When tetragonal Sr₂Pd₃PtGe₄ [P4̄m2] is calculated with DFT (r2SCAN), the mean atomic volume is 19.8 Å^3/atom.

We ran BEEF-vdW on YScCu2Si2 [Imm2] and found that its mean atomic volume is 17.5 Å^3/atom.

When orthorhombic ordered Ba₀.₅Sr₀.₅Ga₃Al₀.₅In₀.₅ [Imm2] is calculated with DFT (r2SCAN), the mean atomic volume is 22.9 Å^3/atom.

When NiAs-type aluminum phosphide (at 2 GPa) is calculated with hybrid DFT (HSE06), the mean atomic volume is 15.6 Å^3/atom.